Compound, Space group, Case, Theory, Result
As₂InO₈Sc, I4̄m2, at 600 K, DFT-r2SCAN, lattice thermal conductivity along the a axis within a single 100 nm grain 2.8 W m⁻¹ K⁻¹; phonon thermal conductivity in the b direction inside one 100 nm grain 2.8 W m⁻¹ K⁻¹; lattice thermal conductivity κ_L of an individual 100 nm crystallite along the c axis 3.4 W m⁻¹ K⁻¹
Rb₂Hg₂PdBr₈ (rubidium mercury palladium bromide), C2/m, -, r²SCAN+rVV10, pressure derivative of the highest mode frequency 6.1 cm-1/GPa; Grüneisen parameter γ_i of the highest-wavenumber mode 0.39; minimum phonon Gruneisen parameter with a low-frequency cutoff of 50 cm-1 -0.19; bulk modulus of elasticity 16 GPa